Crystal & Space group & System & Functional & Remark & r²SCAN adsorption energy of N [eV] \\
\hline
Cu$_{2}$Ni$_{3}$Sc & #160 & slab: large & r²SCAN & −0.27 eV on another face & -0.97 \\